At the r2SCAN+rVV10 with HSE06 band edges level, Pca2_1 CoAsS (010) on top of F-43m GaP (100) shows a VBM of the film relative to the substrate of -0.339 eV and a CBM of the film relative to the substrate of -0.767 eV.
According to r2SCAN meta-GGA, NaY2F7 (R-3m) has a calculated smallest valence-to-conduction band separation at the same k-point of 8.02 eV.
At the r2SCAN meta-GGA level, Ag3Al4 (Imm2, no. 44) shows an average net Bader charge per Ag atom of -0.69 e and an average net Bader charge per Al atom of 0.52 e.
According to r2SCAN meta-GGA, Ca5Cu2N4 (P4/ncc) has an incompressibility of 72 GPa.
According to r2SCAN meta-GGA, Rb2KRuF6 (C2/m) has a magnetic moment at the Ru site of 0.64 Bohr magnetons.
At the r2SCAN + SOC level, hole transport in rocksalt PrBi (remark: The undoped crystal's own electrons and holes change the coefficient by 10 μV/K or more up to 10²⁰ per cm³ at 300 K, up to 10²¹ at 600 K and up to 10²¹ at 900 K, and the second set's often at heavier doping and lower temperature too. Those values, of which some even have their sign reversed, hang on the overlap, and on giving electrons and holes the same relaxation time. r2SCAN can close a real gap. In the DFT code and without spin-orbit coupling, HSE06 gives these bands no gap) shows a thermopower at 900 K for a doping level of 1e+18 cm⁻³ of -27 uV/K, a thermopower at 900 K for a doping level of 1e+19 cm⁻³ of -27 uV/K, a thermopower at 900 K for a doping level of 1e+20 cm⁻³ of -24 uV/K and a thermopower at 900 K for a doping level of 1e+21 cm⁻³ of 24 uV/K.
According to r2SCAN+rVV10 with HSE06 band edges, the nitrogen vacancy in hexagonal antiperovskite Ba3SbN (remark: further charges may be stable) has an E_ZPL (hole capture, initial charge +1) of 1.09 eV, a dFC (hole capture, initial charge state +1) of 0.27 eV, an average phonon energy for hole capture in charge state +1 of 24 meV, a HR factor S, lower limit (h⁺ capture, charge state +1) of 10.9, a classical energy barrier for hole capture by multiphonon emission at charge +1 of 0.64 eV and a PL peak position for radiative hole capture by the +1 charge state of 0.83 eV.
According to r2SCAN meta-GGA, NiCu2Zn (P4/mmm, no. 123) has an intensity reflection coefficient at 450 nm of 64 %, an intensity reflection coefficient at 550 nm of 68 %, an intensity reflection coefficient at 633 nm of 63 % and an intensity reflection coefficient at 650 nm of 62 %.